Computed values

r2SCAN predicts that the sodium neptunium vanadium sulfide Na4Np3VS8 (R-3m) has a formation energy of -1.8 eV/atom.
r2SCAN with spin–orbit coupling gives the barium yttrium fluoride BaYF5 (C2/c) a valence spin splitting of 0.00 meV, a valence spin splitting coefficient α of 0.00 eV Å, a conduction spin splitting of 0.00 meV and a conduction spin splitting coefficient α of 0.00 eV Å.
r2SCAN predicts that the sodium thorium phosphide Na2ThP2 (P-3m1) (+3% uniaxial strain along [0001]) has a lowest optical phonon at the zone centre (negative if imaginary) of 116.1 cm⁻¹, a mean electronic relative permittivity of 8.082 and a long-wavelength refractive index (mean over directions) of 2.843.
r2SCAN+U+rVV10 shifted to the HSE06 gap predicts that the potassium magnesium titanium bromide KMgTiBr6 (Cc) has a refractive index at 589 nm (at 13° from c) of 1.86, a refractive index at 589 nm (along b) of 1.88 and a refractive index at 589 nm (at 13° from a) of 1.88.
r2SCAN predicts that intermetallic ZnGa6Al12 (R-3) has an interband ε2 (0.5 eV) of 292, an interband ε2 (0.75 eV) of 173, an interband ε2 (1 eV) of 120, an interband ε2 (1.25 eV) of 80, an interband ε2 (1.5 eV) of 56 and an interband ε2 (2 eV) of 29.
r2SCAN gives ordered Cu4Te0.5S2.5 (F-43m) an electrons per atom (filled shells, S 3p) of 4.9 and a band centre from the Fermi level (filled shells, S 3p) of -4.14 eV.
r2SCAN predicts that Ti5MoIn2 (I4/mmm) has a mean Bader basin volume (Ti) of 13.2 Å³, a mean Bader basin volume (Mo) of 26.2 Å³ and a mean Bader basin volume (In) of 25.0 Å³.
r2SCAN predicts that intermetallic Ni2RhIr (Cm) has a site moments (Rh) of 0.30 μB and a site moments (Ir) of 0.22 μB.
r2SCAN+rVV10 gives Pb2YUS6 (R3) an electrons per atom (filled shells, Pb 6s) of 1.9, a band centre from the valence band top (filled shells, Pb 6s) of -6.51 eV, an electrons per atom (filled shells, Pb 6p) of 1.4, an electrons per atom (filled shells, Y 4d) of 1.7, an electrons per atom (filled shells, U 6d) of 2.6 and an electrons per atom (filled shells, U 5f) of 2.8.
r2SCAN gives Ca5P8 (C2/m) an electrons per atom (filled shells, P 3p) of 4.1 and a band centre from the valence band top (filled shells, P 3p) of -2.30 eV.
r2SCAN with spin–orbit coupling gives hole-type charge carriers in ordered Ba1.5Sr0.5Si (Pmc21) (remark: The undoped crystal's own electrons and holes change the coefficient by 10 μV/K or more up to 10¹⁹ per cm³ at 600 K and up to 10²⁰ at 900 K, and the second set's often at heavier doping and lower temperature too. Those values, of which some even have their sign reversed, hang on the gap, and on giving electrons and holes the same relaxation time. r2SCAN usually makes a gap too narrow. HSE06 gives these bands a gap of 0.60 eV) a Seebeck coefficient at 900 K (doping 1e+18 per cm³) of -102 μV/K, a Seebeck coefficient at 900 K (doping 1e+20 per cm³) of 296 μV/K and a Seebeck coefficient at 900 K (doping 1e+21 per cm³) of 155 μV/K.
r2SCAN with HSE06 band edges gives a vanadium-site vacancy in brannerite-type cadmium metavanadate (C2/m) a transition level above valence band (+1/0) of 0.88 eV, a transition level below conduction band (+1/0) of 2.81 eV, a transition level above valence band (0/-1) of 1.31 eV, a transition level below conduction band (0/-1) of 2.37 eV, a transition level above valence band (-1/-2) of 2.45 eV and a transition level below conduction band (-1/-2) of 1.24 eV.
r2SCAN+U+rVV10 predicts that the cesium thallium chromium bromide Cs2TlCrBr6 (Fm-3m) has a field gradient Vzz (Cs) of 0.00 ×10²¹ V/m², a field gradient Vzz (Tl) of -0.177 ×10²¹ V/m², a field gradient's asymmetry (Tl) of 0.00, a field gradient Vzz (Cr) of 0.018 ×10²¹ V/m², a field gradient's asymmetry (Cr) of 0.00 and a quadrupole coupling size (Cr) of 0.067 MHz.
r2SCAN+rVV10 predicts that CrMoSe4 (P-6m2) has a nearest neighbours (Cr–Se) of 2.47 Å and a nearest neighbours (Mo–Se) of 2.53 Å.
HSE06 gives C16H16 (P-4n2) a calculated band gap of 4.2 eV.
r2SCAN+rVV10 gives silicon titanium oxide glass (Ti/(Si+Ti) = 0.15) (remark: a learned potential made the glass; this method failed its lab check; its conductivities tend to be low) a Allen-Feldman thermal conductivity at 300 K of 0.890 W/(m K) and a thermal diffusivity at 300 K of 0.528 mm²/s.
r2SCAN gives the rubidium silver calcium fluoride Rb3Ag2CaF9 (P-3m1) an electron mass (in the ab plane) of 3.0 m_e and an electron mass (along c) of 19 m_e.
r2SCAN+rVV10 gives the potassium bismuth tin fluoride KBiSn2F8 (P2/m) a mean Bader charge (K) of 0.90 e, a mean Bader charge (Bi) of 2.25 e, a mean Bader charge (Sn) of 1.62 e and a mean Bader charge (F) of -0.80 e.
r2SCAN predicts that HoErO2(CN2) (P3m1) has a nearest neighbours (C–N) of 1.23 Å, a nearest neighbours (Er–O) of 2.20 Å and a nearest neighbours (Ho–O) of 2.20 Å.
r2SCAN predicts that the barium calcium bismuth oxide Ba2CaBiO6 (Fm-3m) has a formation energy of -2.2 eV/atom.
r2SCAN+rVV10 predicts that the nickel bismuth sulfide Ni2BiS (Pmma) has a layer thickness between outermost nuclei of 3.55 Å, a layer spacing in the crystal of 6.59 Å and a shortest contact between layers of 3.70 Å.
HSE06 with spin–orbit coupling gives hole-type charge carriers in silver copper indium sulfide AgCuIn2S4 (I-42m) a Seebeck coefficient at 900 K (doping 1e+18 per cm³) of 714 μV/K, a Seebeck coefficient at 900 K (doping 1e+19 per cm³) of 536 μV/K, a Seebeck coefficient at 900 K (doping 1e+20 per cm³) of 340 μV/K and a Seebeck coefficient at 900 K (doping 1e+21 per cm³) of 163 μV/K.
r2SCAN+rVV10 gives Au3Bi2Ge2 (C2/m) a plasma frequency of 4.71 eV, a rms Fermi velocity of 7.48 ×10⁵ m/s, a resistivity times mean free path of 17.8 ×10⁻¹⁶ Ω m², a lowest plasma frequency of 4.16 eV, a highest plasma frequency of 5.26 eV and a resistivity times mean free path along best axis of 15.3 ×10⁻¹⁶ Ω m².
r2SCAN+rVV10 predicts that intermetallic Au3InSnBi (R3) (remark: doubtful: it includes the strain energy of another functional's geometry) has a formation energy of 0.0 eV/atom.
r2SCAN predicts that CdMgP4Si2 (I-4) (+2.4% biaxial strain in the (001) plane, other dimensions held) has a lowest optical phonon at the zone centre (negative if imaginary) of 94.35 cm⁻¹.
r2SCAN gives the iron aluminum germanide FeAlGe2 (P42/mnm) a volume of 16 Å³/atom.
r2SCAN predicts that RhO2 on InP(001) has an interface energy of -3.59 J/m².
r2SCAN gives As2BaO6 (C2/c) an elastic constant (C46) of -6.2 GPa.
r2SCAN predicts that Ta3Fe8Ga (P3m1) has a bulk modulus of 181 GPa.
r2SCAN+rVV10 gives a film of cubic TaC(100) on orthorhombic Bi2Al4O9(010) a shortest distance across of 1.95 Å and an interface dipole of 0.319 eV.
r2SCAN gives the rubidium potassium palladium fluoride RbK2PdF5 (P4/mbm) a quadrupole coupling size (K) of 3.57 MHz and a highest NQR line (K) of 1.81 MHz.
r2SCAN gives BCa2Co2Si (Immm) (-2% biaxial strain in the (100) plane) a lowest optical phonon at the zone centre (negative if imaginary) of 103.2 cm⁻¹.